Computed values

[Ziman's formula (on r²SCAN's electron-phonon coupling, with PBEsol's spin-orbit correction)] trigonal HfTaN [P3m1], spin-orbit: if heavy: temperature coefficient of resistivity (TCR) due to electron-phonon scattering at 300 K = 0.415 % per K
[Ziman's formula (on r²SCAN's electron-phonon coupling, with PBEsol's spin-orbit correction)] rhombohedral Mg2IrCu3 [R-3m]: temperature coefficient of resistivity (TCR) due to electron-phonon scattering at 300 K = 0.360 % per K